First-principles data

Crystal & Space group & Theory & Remark & Result \\
\hline
BeO (10-10) [P63mc] contacted by BaNb4O6 (001) [P4/mmm] & - & r2SCAN+rVV10 with HSE06 band edges & this method failed a lab check: a barrier's change between two metals on one substrate & electron barrier 5.51 eV; hole barrier 4.08 eV \\
YInSbAsO8 & I-4m2 & MACE-MPA-0 (machine-learned potential) & - & lowest optical phonon at the zone centre (negative if imaginary) 56.70 cm⁻¹ \\